First-principles data

Ce6Fe2Ga [#12] | r2SCAN | ρ: 8.13 g/cm^3 | energy relative to competing phases: 27 meV per atom | cohesive energy of the solid: 4.12 eV/atom